DFT results

Formula; Space group; System; Functional; DOS within ~0.4 eV of EF [states/eV per atom]
WMoCu2Al8; P312; point defect Mo_Cu[0] (next to 9 Al and 3 W), calculated in a cell of 36 atoms; DFT (PBEsol); 0.477
Ni3ZnSi2; P6/mmm; -; HSE06 hybrid DFT; 0.320